r2SCAN+U run on Ag4NiF6 (space group P4/mnc) finished: volume of the conventional unit cell = 304.0 Å³, number of atoms in the cell = 22, volume per atom = 13.82 Å³
GGA-PBEsol run on hexagonal intermetallic FeCoGa (space group P63/mmc) finished: cell volume V (Z = 2) = 69.45 Å³
SevenNet-l3i5+D3(BJ) (machine-learned potential) run on Sr3SiO (space group Pnma) finished: unit cell volume (20 atoms) = 504.1 Å³
r2SCAN+D4 run on CsKTe (space group F-43m) finished: unit cell volume = 638.0 Å³, number of formula units Z = 4
AM05 run on tetragonal Ge3PbSi2 (space group I-4m2) finished: volume of the unit cell (Z = 2) = 297.2 Å³
rigid-ion Morse (force field) run on baddeleyite (O2Zr) finished: unit cell volume = 141.6 Å³, number of formula units Z = 4, volume per atom = 11.80 Å³
vdW-DF2 run on cubic intermetallic Ti4Ni3Ag5Al4 (space group P-43m) finished: cell volume V (Z = 1) = 260.1 Å³
r2SCAN+SOC run on orthorhombic tantalum tungsten boride TaWB (space group Cmcm) finished: volume of the unit cell = 153.6 Å³, number of atoms in the cell = 12
r2SCAN+rVV10 run on monoclinic Ag4Se5Te (space group Pm) finished: conventional cell volume = 231.1 Å³, number of formula units Z = 1, volume per atom = 23.11 Å³
r²SCAN run on cubic platinum silicide PtSi2 (space group Fm-3m) finished: unit cell volume = 191.6 Å³, number of formula units Z = 4
PET-OMat-S (machine-learned potential) run on orthorhombic intermetallic LaPd4Au (space group Cmmm) finished: unit cell volume = 231.9 Å³, number of formula units Z = 2
r²SCAN run on ScNbP2 (space group P4/mmm) finished: unit cell volume (4 atoms) = 68.74 Å³